First-principles data

HSE06 run on Y₄Zr₃O₁₂ (space group P1̄, no. 2) finished: HSE06 bulk modulus = 170 GPa, HSE06 shear modulus G = 84 GPa, Young's modulus E from the HSE06 hybrid functional = 216 GPa